Computed values

| Crystal | Functional | γ_int [J m-2] |
|---|---|---|
| PdZn on c-BN(110) | DFT (r2SCAN) | 4.01 |
| Ni2Ge/ZnS (110) Schottky junction | DFT (r2SCAN) | 1.27 |
| NiB/Ga2AsSb (110) Schottky junction | DFT (r2SCAN) | 0.63 |
| Sc/GaAs (001) Schottky junction | DFT (r2SCAN) | -3.27 |
| TaC/AlSb (110) Schottky junction | DFT (r2SCAN) | 1.53 |
| ScNiSi/Ge (111) Schottky junction | DFT (r2SCAN) | 0.04 |
| IrGe/InGaAs2 (110) Schottky junction | DFT (r2SCAN) | 0.815 |
| Lu on 4H-SiC(000-1) | DFT (r2SCAN) | 0.61 |
| IrSi/ZnS (001) Schottky junction | DFT (r2SCAN) | 1.86 |
| PtPb4/β-Ga2O3 (100) Schottky junction | DFT (r2SCAN) | 0.86 |
| MoNi3/O-terminated diamond (001) Schottky junction | DFT (r2SCAN) | -0.23 |
| MoNi3/β-Ga2O3 (001) Schottky junction | DFT (r2SCAN) | 2.20 |